Simulation summary

| crystal | symmetry | measured | functional | remark | result |
|---|---|---|---|---|---|
| CaLaCu2 | Amm2 | - | DFT-r2SCAN | - | energy above hull (E$_{hull}$) 33 meV per atom; atomisation energy per atom 3.56 eV atom⁻¹; DOS at the Fermi level 0.78 per eV per atom; unrenormalized Sommerfeld coefficient γ$_{0}$ 7.32 mJ/(mol K²); crystal density 5.22 g/cm³ |
| Sn$_{2}$ZnLa$_{3}$ | Pnma | - | r²SCAN+rVV10, harmonic | - | r²SCAN maximum phonon frequency ω$_{max}$ 177 cm-1; r²SCAN-calculated S$_{vib}$ at 298 K 268.2 J/(mol K); r2SCAN imaginary soft-mode frequency (most negative value, 0 if none) 0 cm-1; single-axis r.m.s. atomic displacement √⟨u²⟩ of Zn at T = 0 K (r2SCAN with van der Waals correction) 0.0499 Å; r2SCAN Zn-projected mean phonon frequency ⟨ω⟩ 126 cm-1; mean force constant of Zn (r2SCAN) 70 N/m |
| Ho3ReB7 | Cmcm | - | DFT-r2SCAN | - | energy above hull (E$_{hull}$) 0.0 meV per atom; DOS at the Fermi level 0.30 per eV per atom; unrenormalized Sommerfeld coefficient γ$_{0}$ 7.9 mJ/(mol K²); crystal density 9.79 g/cm³; net magnetisation without the 4f contribution 0.24 μB per formula unit |
| Ga$_{3}$ZnNi$_{4}$Sc$_{2}$ | P$\bar{4}$m2 | - | DFT-r2SCAN | - | energy above hull (E$_{hull}$) 83 meV per atom; atomisation energy per atom 4.14 eV atom⁻¹; DOS at the Fermi level 0.45 per eV per atom; unrenormalized Sommerfeld coefficient γ$_{0}$ 10.6 mJ/(mol K²); crystal density 6.78 g/cm³ |
| Sn$_{8}$Au$_{2}$Ag | C2/m | - | DFT-r2SCAN | - | energy above hull (E$_{hull}$) 135 meV per atom; atomisation energy per atom 3.17 eV atom⁻¹; DOS at the Fermi level 0.42 per eV per atom; unrenormalized Sommerfeld coefficient γ$_{0}$ 10.9 mJ/(mol K²); crystal density 8.75 g/cm³; formation energy with SOC 0.084 eV atom⁻¹ |
| Mn$_{2}$ZrBC | Cmcm | - | DFT-r2SCAN | - | energy above hull (E$_{hull}$) 122 meV per atom; atomisation energy per atom 5.66 eV atom⁻¹; DOS at the Fermi level 0.42 per eV per atom; unrenormalized Sommerfeld coefficient γ$_{0}$ 4.95 mJ/(mol K²); crystal density 6.69 g/cm³ |
| Zr$_{3}$GeO | Cmcm | - | a learned potential, harmonic, at constant volume, without any electrons' part, on a structure that the potential relaxed and DFT didn't | - | harmonic heat capacity at 298 K by a learned potential 112.0 J/(mol K) |
| PdNiLaSbAs | P4/nmm | - | DFT-r2SCAN | - | energy above hull (E$_{hull}$) 0.0 meV per atom; atomisation energy per atom 4.59 eV atom⁻¹; DOS at the Fermi level 0.36 per eV per atom; unrenormalized Sommerfeld coefficient γ$_{0}$ 4.20 mJ/(mol K²); crystal density 8.38 g/cm³; formation energy with SOC -0.969 eV atom⁻¹ |
| ordered InAs$_{0.5}$P$_{0.5}$ | P$\bar{4}$m2 | - | r²SCAN+rVV10, harmonic | - | highest phonon frequency from r2SCAN with van der Waals corrections 329 cm-1; S$_{vib}$(298 K, r2SCAN+vdW) 70.0 J/(mol K); r2SCAN+vdW most imaginary phonon frequency (negative, or 0 if there are no imaginary modes) 0 cm-1; square root of the one-axis MSD of indium atoms at 0 K calculated with the r²SCAN functional 0.0413 Å; mean force constant of In (r2SCAN) 137 N/m; single-axis r.m.s. atomic displacement √⟨u²⟩ of In at T = 298 K (r2SCAN with van der Waals correction) 0.1066 Å |
| HfGeO4 | I41/amd | - | DFT-r2SCAN | - | S$_{vib}$ at 50 K 5.4 J/(mol K); S$_{vib}$ at 100 K 24.6 J/(mol K); S$_{vib}$ at 200 K 70.2 J/(mol K); S$_{vib}$ at 298 K 109.2 J/(mol K); S$_{vib}$ at 600 K 195.6 J/(mol K); S$_{vib}$ at 1000 K 267.6 J/(mol K) |
| Ta2O5 | C2/m | Ta2O5 (phase not stated): standard entropy = 143.11 J/(mol K) (298.15 K, low-temperature calorimetry) | r²SCAN+rVV10 | - | S$_{vib}$ at 50 K 10.5 J/(mol K); S$_{vib}$ at 100 K 37.1 J/(mol K); S$_{vib}$ at 200 K 95.2 J/(mol K); S$_{vib}$ at 298 K 142.8 J/(mol K); S$_{vib}$ at 600 K 246.4 J/(mol K); S$_{vib}$ at 1000 K 331.1 J/(mol K) |
| Hf$_{3}$Mn$_{2}$Si$_{4}$ | C2/m | - | PBEsol+DMFT | - | electronic specific heat coefficient 14.445 mJ/(mol K²) |
| CdRh$_{2}$Ba | R$\bar{3}$m | - | PBEsol+DMFT | - | electronic specific heat coefficient 5.492 mJ/(mol K²) |
| BiAu$_{2}$SrSb | P2$_{1}$/m | - | r²SCAN+rVV10 | - | energy above hull (E$_{hull}$) 43 meV per atom; atomisation energy per atom 3.54 eV atom⁻¹; DOS at the Fermi level 0.22 per eV per atom; unrenormalized Sommerfeld coefficient γ$_{0}$ 2.60 mJ/(mol K²); crystal density 10.24 g/cm³; formation energy with SOC -0.549 eV atom⁻¹ |
| CuAgPtCo | Pmm2 | - | PBEsol+DMFT | - | electronic specific heat coefficient 92.28 mJ/(mol K²) |
| Sr$_{5}$As$_{4}$ | Cmce | - | r²SCAN+rVV10 | - | C$_{V}$,m at 50 K 99.9 J/(mol K); C$_{V}$,m at 100 K 175.5 J/(mol K); C$_{V}$,m at 200 K 210.6 J/(mol K); C$_{V}$,m at 298 K 217.8 J/(mol K); C$_{V}$,m at 600 K 223.2 J/(mol K); C$_{V}$,m at 1000 K 224.1 J/(mol K) |
| HfSc$_{2}$MnS$_{6}$ | R3 | - | DFT-r2SCAN | - | S$_{vib}$ at 50 K 24 J/(mol K); S$_{vib}$ at 100 K 86 J/(mol K); S$_{vib}$ at 200 K 205 J/(mol K); S$_{vib}$ at 298 K 291 J/(mol K); S$_{vib}$ at 600 K 457 J/(mol K); S$_{vib}$ at 1000 K 582 J/(mol K) |
| a-Ni$_{62}$N$_{23}$Mo$_{15}$ | - | - | DFT-r2SCAN | a learned potential made the glass | vibrational entropy at 300 K 3.20 k_B per atom; zero-point vibrational energy (ZPVE) 48.8 meV per atom |
| ZnPt$_{2}$MgSr | I$\bar{4}$m2 | - | DFT-r2SCAN | - | energy above hull (E$_{hull}$) 21 meV per atom; atomisation energy per atom 4.08 eV atom⁻¹; DOS at the Fermi level 0.35 per eV per atom; unrenormalized Sommerfeld coefficient γ$_{0}$ 4.15 mJ/(mol K²); crystal density 9.20 g/cm³; formation energy with SOC -0.772 eV atom⁻¹ |
| GaNaK$_{2}$As$_{2}$ | Ibam | - | r²SCAN+rVV10 | - | S$_{vib}$ at 50 K 28.8 J/(mol K); S$_{vib}$ at 100 K 86.4 J/(mol K); S$_{vib}$ at 200 K 173.4 J/(mol K); S$_{vib}$ at 298 K 229.8 J/(mol K); S$_{vib}$ at 600 K 331.8 J/(mol K); S$_{vib}$ at 1000 K 408.0 J/(mol K) |
| MnCu$_{2}$Na$_{2}$S$_{4}$ | C2/m | - | DFT-r2SCAN | - | energy above hull (E$_{hull}$) 43 meV per atom; atomisation energy per atom 3.60 eV atom⁻¹; DOS at the Fermi level 0.44 per eV per atom; unrenormalized Sommerfeld coefficient γ$_{0}$ 9.27 mJ/(mol K²); crystal density 3.68 g/cm³ |
| SnAlCuS$_{4}$ | Imma | - | a learned potential, quasi-harmonic to first order, at constant pressure, without any electrons' part, on a structure that the potential relaxed and DFT didn't | - | C$_{p}$ at 300 K (MLIP) 156.1 J/(mol K) |
| WO$_{2}$F | C2/c | - | harmonic phonons (r²SCAN+U, with PBEsol+U's Born charges) | - | ratio of upper to lower edge of the lowest phonon band gap (r2SCAN+U, 1 if no gap) 1.11; E$_{ZPE}$ (r²SCAN+U) 65.1 meV per atom; S$_{vib}$ (298 K, r2SCAN+U) 84.4 J/(mol K); phonon heat capacity at 298 K in the harmonic approximation (r2SCAN+U) 77.2 J/(mol K) |
| TiP2 | Pnma | - | r²SCAN+DMFT at 600 K with a fixed double counting | - | DMFT magnetic-ion character of the band-edge states (lesser of the two edge values, 0 if there is no gap or a broad band defines it) 0.00 %; electronic heat capacity coefficient by DMFT 1.2 mJ/(mol K²) |